Formula & Space group & System & Functional & Hole mobility at 900 K (AMSET) [cm² V⁻¹ s⁻¹] & μ$_{h}$ (AMSET, 900 K, second-best axis) [cm² V⁻¹ s⁻¹] & Ratio of POP to total scattering rate for holes in the pristine crystal at T = 900 K [%] & Fröhlich scattering rate for holes in the pristine material at 900 K [per ps] & μ$_{p}$ from AMSET at 900 K and 10¹⁹ holes/cm³ [cm² V⁻¹ s⁻¹] & Electrical conductivity σ computed with AMSET for 10¹⁹ cm⁻³ hole doping at 900 K [S/cm] \\
\hline
ScIn$_{3}$S$_{6}$ & I4$_{1}$/amd & temperature: 900, bands: hse06, carriers: holes, doping: 19 & AMSET without the carriers' screening of phonons (r²SCAN's bands fitted to HSE06's, with spin-orbit coupling) & 3 & 4 & 94 & 399.8 & 3 & 4 \\